With r2SCAN+rVV10, we obtain for C13H14Cl2N2Zn (P21/m) a 2p-projected electron count per N site in the occupied bands of 3.7, a centre of gravity of the occupied N 2p states with respect to the top of the valence band of -3.96 eV, a 1s-projected electron count per H site in the occupied bands of 0.7, a centre of gravity of the occupied H 1s states with respect to the top of the valence band of -4.72 eV, a 3d-projected electron count per Zn site in the occupied bands of 10 and a centre of gravity of the occupied Zn 3d states with respect to the top of the valence band of -4.27 eV.